Computed values

r2SCAN meta-GGA run on Sc3SbTe2 (Immm, No. 71), (001) surface (remark: on (001), next to Sc) finished: r2SCAN H2* dissociation barrier = 0.06 eV, H2 dissociation TS energy (r2SCAN) = -0.22 eV, E_ads(dissociated H2, adjacent fragments, r2SCAN) = -1.06 eV